Simulation summary

TaWMoN3 in R3, No. 146
functional: PET-MAD-S 1.6 (machine-learned potential)
volume of the conventional unit cell (hexagonal axes): 186.0 Å³
number of formula units Z: 3

ScVO3 in Pnma, No. 62
functional: r2SCANh
unit-cell volume (20 atoms): 204.8 Å³

SrPbMgS4 in I-4, No. 82
functional: r2SCAN
volume of the conventional unit cell: 373.9 Å³
number of atoms in the cell: 14

Sn2TaTe6 in C2/m, No. 12
functional: r2SCAN+rVV10
cell volume V (18 atoms): 564.7 Å³
volume per atom: 31.37 Å³

LiCaP in P63/mmc
functional: MACE-MPA-0 (machine-learned potential)
cell volume (Z = 2): 115.9 Å³

LiCu3S8 in C2/m, No. 12
functional: r2SCAN
cell volume V (24 atoms): 398.6 Å³
volume per atom: 16.61 Å³

LaSc5Rh4 in P4/mmm, No. 123
functional: r2SCAN+rVV10
unit cell volume (Z = 1): 189.8 Å³

B1 rubidium chloride
functional: PBE
volume of the conventional unit cell: 300.6 Å³
number of atoms in the cell: 8

Cs2Sc2HfTe6 in C2/m, No. 12
functional: r2SCAN+rVV10
unit cell volume: 820.2 Å³
number of atoms in the cell: 22
volume per atom: 37.28 Å³

RbSn4P3O12 in F-43c, No. 219
functional: r2SCAN
volume of the unit cell: 2869 Å³
number of atoms in the cell: 160
volume per atom: 17.93 Å³

Al6Am4PoO12 in I-43m, No. 217
functional: r2SCAN
unit cell volume (46 atoms): 826.6 Å³
volume per atom: 17.97 Å³

CsRbInGaO4 in I-4
functional: r2SCAN+D4
cell volume V: 296.2 Å³
number of formula units Z: 2
volume per atom: 18.51 Å³

Mn3OF5 in P-1, No. 2
functional: r2SCAN+U
cell volume: 219.6 Å³
number of formula units Z: 2
volume per atom: 12.20 Å³

B2Al2PAs3 in Cm, No. 8
functional: r2SCAN+D3(BJ)
unit cell volume (Z = 2): 279.2 Å³

Li8TiO6 in R-3
functional: LDA
unit cell volume (hexagonal axes, 45 atoms): 358.5 Å³

Na3TaSe4 in I-43m, No. 217
functional: r2SCAN
volume of the conventional unit cell (16 atoms): 416.8 Å³

Pd6AlCd in P4/mmm, No. 123
functional: r2SCAN
unit-cell volume (Z = 1): 122.3 Å³

BaCaFeNbO6 in F-43m, No. 216
functional: PBE
conventional cell volume: 521.7 Å³
number of atoms in the cell: 40

HfTaCN in P3m1, No. 156
functional: PBE
unit-cell volume (4 atoms): 47.44 Å³

MgCdZn3Te5 in R3m, No. 160
functional: r2SCAN
cell volume V (hexagonal axes, 30 atoms): 926.0 Å³

Sb4S3Te3 in C2/m
functional: PBE+D3(BJ)
cell volume (20 atoms): 564.5 Å³

Zn8S5Se3 in P3m1
functional: PBE+D3(BJ)
unit cell volume: 331.9 Å³
number of formula units Z: 1
volume per atom: 20.75 Å³

Mn4AsF5 in C2, No. 5
functional: r2SCAN+U
conventional cell volume (Z = 2): 286.6 Å³

Ag2CuPO4 in P21
functional: r2SCAN+rVV10
unit cell volume (Z = 4): 381.1 Å³